First-principles data

Compound	Symmetry	Functional	Result
NbPt3	I4/mmm	DFT-r2SCAN	volume of the unit cell 125.1 Å³; number of atoms in the cell 8; volume per atom 15.64 Å³
N2TaV	P4/mmm	PET-OMat-S (machine-learned potential)	unit-cell volume (4 atoms) 39.92 Å³; volume per atom 9.979 Å³
rock-salt ScBi	Fm-3m	DFT (LDA)	unit-cell volume 202.6 Å³; number of atoms in the cell 8; volume per atom 25.33 Å³
mercury tungstate	C2/c	DFT-r2SCAN	volume of the conventional unit cell (24 atoms) 328.3 Å³
Nb3O10V	Pm	DFT-r2SCAN	cell volume V 189.9 Å³; number of formula units Z 1
Nb4V2Mo3	P-3m1	DFT-PBEsol	volume of the conventional unit cell 141.4 Å³; number of formula units Z 1; volume per atom 15.71 Å³
In2GaBP3Sb	Amm2	DFT-r2SCAN	cell volume V (16 atoms) 357.3 Å³
C3In5P	P63mc	DFT-r2SCAN	conventional cell volume (18 atoms) 337.1 Å³; volume per atom 18.73 Å³
LiTlCa2O4	I4/mmm	r2SCAN+rVV10	cell volume (Z = 4) 412.2 Å³
CrB-type YbSi	Cmcm	DFT-r2SCAN	cell volume 174.2 Å³; number of atoms in the cell 8
AlGaP2	P-4m2	PET-MAD-S 1.6 (machine-learned potential)	volume of the conventional unit cell 81.56 Å³; number of formula units Z 1; volume per atom 20.39 Å³
CuIn2LiSe4	I-42m	DFT-r2SCAN	volume of the conventional unit cell (Z = 2) 404.7 Å³